[HSE06] ordered Ga0.5Al0.5As [C2/m]: computed band gap = 0.81 eV
[HSE06] thallium neodymium yttrium selenide Tl3NdY2Se6 [C2/m] (remark: 4f levels left out): computed band gap = 1.73 eV
[r2SCAN] silver copper bromide Ag3CuBr8 [R-3m]: computed band gap = 0.00 eV
[TPSS] Pb2RuTaO6 [P4/mmm], at 5 GPa: computed band gap = 0.00 eV
[LDA] Ga3B5N5As3 [P3m1]: computed band gap = 0.00 eV
[G0W0 with spin-orbit coupling] Na2W2O7 [Cmc21]: computed band gap = 3.92 eV
[HSE06] SnSr2S3F2 [Pnma]: computed band gap = 3.21 eV [observed: SnSr2S3F2 (orthorhombic): band gap 3.06 eV]
[HSE06] titanium molybdenum germanide TiMo5Ge2 [P-4m2]: computed band gap = 0.00 eV
[HSE12s] tungsten nickel gallium carbide W4NiGaC2 [P-6m2], on the lattice of V4NiGaC2: computed band gap = 0.00 eV
[HSE06] ordered Hf0.75Ti0.25TaSi [Amm2], -3% uniaxial strain along [010]: computed band gap = 0.00 eV
[HSE06] calcium cobalt titanium oxide CaCoTi2O6 [P4_2/nmc]: computed band gap = 3.00 eV
[r2SCAN+rVV10] bismuth indium telluride Bi3InTe6 [P2/m]: computed band gap = 0.00 eV
[HSE06] BeSnCl4 [Pmn21]: computed band gap = 3.94 eV
[HSE06] PbLiBrF2 [Cmcm]: computed band gap = 4.83 eV
[r2SCAN] Cu7Zn2Al2 intermetallic [Imm2]: computed band gap = 0.00 eV
[DD-r2SCANH with spin-orbit coupling] BaHgSe [P63/mmc]: computed band gap = 0.92 eV